Computed values

When Zr₄Ti₃SnO₁₆ (Pmm2) is calculated with rigid-ion Morse (force field), the volume of the unit cell is 286.2 Å³ and the number of atoms in the cell is 24.
We ran PET-OMat-S (machine-learned potential) on Fe₄RhGa₅ (P4/mmm) and found that its unit cell volume is 124.8 Å³ and its number of formula units Z is 1.
When In₂GaB₂N₅ (Cm) is calculated with GGA-PBEsol, the volume of the conventional unit cell is 202.1 Å³ and the number of formula units Z is 2.
When NaDy₃Mn₄B₁₆ (Pm) is calculated with r²SCAN, the cell volume V is 228.2 Å³ and the number of atoms in the cell is 24.